Simulation summary

K2NaZnF6 in Fm-3m by DFT (PBEsol) (remark: doubtful: two programs disagree under PBEsol) → lowest Γ-point phonon frequency excluding acoustic modes (imaginary reported as negative) -37.87 cm^-1
intermetallic Ba2AuSn16 in C2/m, #12 by DFT (r2SCAN) → formation energy from the elements -0.21 eV/atom